DFT results

Calculations on tetragonal Sr2CoO2Cl2 (I4/mmm, no. 139) with r2SCAN+U and HSE06 yield a highest polar longitudinal optical phonon frequency of 567 cm-1.

Calculations on cubic lanthanum gallium oxide (Pm-3m, no. 221) with DFT (r2SCAN) yield a highest polar longitudinal optical phonon frequency of 716 cm-1.

Calculations on monoclinic palladium(II) selenate (C2/c, no. 15) with DFT (r2SCAN) yield a highest polar longitudinal optical phonon frequency of 858 cm-1.

Calculations on orthorhombic BaVN2 (barium vanadium nitride) (Cmce, no. 64) with DFT (r2SCAN) yield a highest polar longitudinal optical phonon frequency of 840 cm-1.

With DFT (r2SCAN), we obtain for hexagonal Ca2CuZn2As3 (calcium copper zinc arsenide) (P6_3/mmc, no. 194) a highest polar longitudinal optical phonon frequency of 245 cm-1.

With r2SCAN and HSE06, we obtain for triclinic CuGeF6 (P-1, no. 2) a highest polar longitudinal optical phonon frequency of 725 cm-1.

With r2SCAN+U and HSE06, we obtain for monoclinic Mg5CoO6 (magnesium cobalt oxide) (C2/m, no. 12) a highest polar longitudinal optical phonon frequency of 700 cm-1.

Calculations on orthorhombic Ni2NbBO6 (Pnma, no. 62) with r2SCAN+U and HSE06 yield a highest polar longitudinal optical phonon frequency of 1115 cm-1.

Calculations on monoclinic LiCuO2 (lithium copper oxide) (C2/m, no. 12) with DFT (r2SCAN) yield a highest polar longitudinal optical phonon frequency of 727 cm-1.

With r2SCAN and r2SCAN+rVV10, we obtain for BaAg2SnSeS3 (P1) a highest polar longitudinal optical phonon frequency of 367 cm-1.

Calculations on trigonal CdZnTe2 (cadmium zinc telluride) (P3m1, no. 156) with r2SCAN and r2SCAN+rVV10 yield a highest polar longitudinal optical phonon frequency of 196 cm-1.

With r2SCAN+U and HSE06, we obtain for CeZrF7 (P21) a highest polar longitudinal optical phonon frequency of 625 cm-1.